{"compound": "Al5GaN3P3", "space_group": "P1", "method": "DFT (LDA)", "unit cell volume (Z = 1) [Å³]": 174.1}
{"compound": "rock salt KBr", "space_group": "Fm-3m", "method": "optB88-vdW", "unit cell volume [Å³]": 283.1, "number of formula units Z": 4}
{"compound": "CaTl2O4", "space_group": "Cmcm", "method": "DFT-r2SCAN", "cell volume V (Z = 4) [Å³]": 388.1}
{"compound": "B2 ZnY", "method": "DFT-PBEsol", "unit-cell volume (Z = 1) [Å³]": 43.67}
{"compound": "Mn5Si3-type Y5Si3", "method": "PET-OMATPES (a learned potential that was trained on r2SCAN), at its own relaxed structure and not DFT's", "cell volume V [Å³]": 396.2, "number of atoms in the cell": 16, "volume per atom [Å³]": 24.76}
{"compound": "PbInTe", "space_group": "C2/m", "method": "r2SCAN+D3(BJ)", "volume of the conventional unit cell [Å³]": 453.0, "number of formula units Z": 4}
{"compound": "ScTaO4", "space_group": "Cmc21", "method": "MACE-MPA-0 (machine-learned potential)", "unit cell volume [Å³]": 312.8, "number of formula units Z": 4}
{"compound": "Sn2SSe", "space_group": "P4/mmm", "method": "PET-OMat-S (machine-learned potential)", "unit cell volume [Å³]": 105.5, "number of formula units Z": 1}
{"compound": "CdPbSe2", "space_group": "P3m1", "method": "DFT-PBEsol", "cell volume (4 atoms) [Å³]": 131.1}
{"compound": "InPd5P", "space_group": "P4/mmm", "method": "DFT-r2SCAN", "cell volume [Å³]": 108.6, "number of atoms in the cell": 7}
{"compound": "CrMo3N4", "space_group": "P2/m", "method": "DFT-PBEsol", "remark": "doubtful", "unit cell volume [Å³]": 74.86, "number of formula units Z": 1}
{"compound": "TiMnNaS4", "space_group": "P2/m", "method": "DFT-r2SCAN", "unit cell volume (7 atoms) [Å³]": 145.5}